Compound; Space group; Method; Remark; Result
K6O2(O2); C2/m, #12; r²SCAN; -; magnetic moment 0.00 μB per formula unit
ZrTaO4 (zirconium tantalum oxide); P21/c, #14; HSE06; -; net moment 0.00 μB/formula unit
ZrInBi; P4/nmm; r2SCAN+rVV10; -; total spin moment 0.00 μB/formula unit
dicalcium stannate (Ca2SnO4); Pnma, #62; r²SCAN; -; total magnetic moment 0.00 μB/formula unit
Rb2Te3; Pmmn; r²SCAN; -; net moment per formula unit 0.00 μB
HfReB4; Cmmm; r²SCAN; -; total spin moment per formula unit 0.00 μB
Mn2Ni4AuSi; R-3m; PBEsol; another spin order may be lower; total spin moment 7.94 μB/formula unit
Zr6Ti3VAg2; I4mm; PBEsol; -; magnetic moment per formula unit 0.37 μB
CaYCoRuSi2; P-4m2, #115; r²SCAN; -; total magnetic moment per formula unit 0.39 μB
osmium(VII) oxide pentafluoride (OsOF5); Pnma, #62; r2SCAN+rVV10; the magnetic order is undecided; magnetic moment per formula unit 1.00 μB
CsCuMn2I8; P-3; r2SCAN+U+rVV10; -; magnetic moment 8.00 μB per formula unit
intermetallic PtNi4In; P-6m2, #187; OFR2; another spin order may be lower; net moment 0.88 μB/formula unit
Mn3Ge5 (manganese germanide); P-4n2, #118; r²SCAN; -; net magnetic moment per f.u. 0.04 μ_B
Nd2MnO4 (neodymium manganese oxide); I4/mmm, #139; HSE06; another spin order may be lower; magnetic moment per formula unit 9.00 μB
intermetallic Mn8Fe5Ni3; P4/mmm, #123; PBE; another spin order may be lower; total spin moment per formula unit 29.78 μB
Sc2NiCu; Amm2; r²SCAN; -; total magnetic moment per formula unit 0.00 μB
CoPtRuO6 (cobalt platinum ruthenium oxide); P-31c, #163; r2SCAN+U; -; net magnetic moment 0.42 μB per formula unit
PtAlSi (platinum aluminum silicide); Pnma, #62; r²SCAN; -; magnetic moment 0.00 μB per formula unit
intermetallic Cs3Sn3Bi; P63, #173; r2SCAN+rVV10; -; total magnetic moment per formula unit 0.00 μB
Cu4IrO4 (copper iridium oxide); Pmmm, #47; r²SCAN; -; total spin moment 0.00 μB per formula unit
Ni9Cu3Ge10Si2; P3, #143; r2SCAN+rVV10; -; total spin moment 0.00 μB/formula unit
intermetallic Fe2In3; P-3m1, #164; MS-PBEl; another spin order may be lower; magnetic moment per formula unit 4.60 μB
V2FeIr; Immm; r²SCAN; the magnetic order is undecided; net moment per formula unit 0.00 μB
Zr5Co4Pt; P4/mmm; r²SCAN; -; magnetic moment 0.00 μB/formula unit